Simulation summary

Task: estimate the MACE-MPA-0 (machine-learned potential) result for NiAgCu2 (space group P4/mmm).
Answer: softest optical mode frequency at q = 0 (negative if unstable) 116.3 cm-1

Task: estimate the GGA-PBEsol result for NaZnAs (space group P4/nmm).
Answer: softest optical mode frequency at q = 0 (negative if unstable) 59.25 cm-1, average lattice thermal conductivity at room temperature 2.557 W/(m K), lattice thermal conductivity perpendicular to the c axis at room temperature 3.056 W/(m K), c-axis κ_lat at room temperature 1.560 W/(m K) and direction-averaged lattice contribution to the thermal conductivity at room temperature with every element isotopically pure 2.569 W/(m K)

Q: What does PET-OMAD-S (machine-learned potential) give for rock-salt TaC (space group Fm-3m) (-0.8% biaxial strain in the (001) plane)?
A: The softest optical mode frequency at q = 0 (negative if unstable) is 549.5 cm-1.

Task: estimate the LDA result for NaHF2 (space group R-3m) (at 4 GPa).
Answer: softest optical mode frequency at q = 0 (negative if unstable) 194.5 cm-1

Task: estimate the PET-OMat-S (machine-learned potential) result for ScInAlN3 (space group P3m1) (+1% uniaxial strain along [0001]).
Answer: softest optical mode frequency at q = 0 (negative if unstable) 119.9 cm-1

Task: estimate the GGA-PBEsol result for HfZrMo2N4 (space group P4/mmm).
Answer: softest optical mode frequency at q = 0 (negative if unstable) -111.6 cm-1

Task: estimate the LDA result for TiSiC2 (space group P-4m2).
Answer: softest optical mode frequency at q = 0 (negative if unstable) 137.8 cm-1

Task: estimate the GGA-PBEsol result for half-Heusler LiAlSi (at 5 GPa).
Answer: softest optical mode frequency at q = 0 (negative if unstable) 377.7 cm-1

Task: estimate the SevenNet-0 (machine-learned potential) result for AlAs (+1.5% uniaxial strain along [001]).
Answer: softest optical mode frequency at q = 0 (negative if unstable) 285.5 cm-1

Q: What does GGA-PBEsol give for BeZnSe2 (space group P3m1)?
A: The softest optical mode frequency at q = 0 (negative if unstable) is 70.97 cm-1.

Task: estimate the GGA-PBEsol result for GaAl2PN2 (space group P3m1).
Answer: softest optical mode frequency at q = 0 (negative if unstable) 107.6 cm-1

Task: estimate the GGA-PBEsol result for calcite CaCO3 (space group R-3c) (+0.8% biaxial strain in the (0001) plane).
Answer: softest optical mode frequency at q = 0 (negative if unstable) 99.07 cm-1, average lattice thermal conductivity at room temperature 3.190 W/(m K), c-axis κ_lat at room temperature 3.172 W/(m K) and direction-averaged lattice contribution to the thermal conductivity at room temperature with every element isotopically pure 3.200 W/(m K)
Measurements on unstrained CaCO3 (calcite, R-3c) find a thermal conductivity of 3.6 W/(m K) (average value) and a thermal conductivity of 5.5 W/(m K) (along c, 273 K).

Task: estimate the GGA-PBEsol result for Pb2SnS2Se (space group I4/mmm) (-0.75% biaxial strain in the (001) plane).
Answer: softest optical mode frequency at q = 0 (negative if unstable) 36.89 cm-1

Q: What does MACE-MPA-0 (machine-learned potential) give for RuNiBi2 (space group P-3m1)?
A: The softest optical mode frequency at q = 0 (negative if unstable) is 90.03 cm-1.

Q: What does GGA-PBEsol give for MgAl2O4 spinel (space group Fd-3m)?
A: The softest optical mode frequency at q = 0 (negative if unstable) is 254.3 cm-1, the average lattice thermal conductivity at room temperature is 34.41 W/(m K) and the direction-averaged lattice contribution to the thermal conductivity at room temperature with every element isotopically pure is 34.83 W/(m K).
Experiment gives MgAl2O4 (Fd-3m) a thermal conductivity of 15 W/(m K) (ceramic).

Q: What does EAM (force field) give for CsCl-type MgAg (+4.5% biaxial strain in the (001) plane, other dimensions held)?
A: The softest optical mode frequency at q = 0 (negative if unstable) is 188.6 cm-1.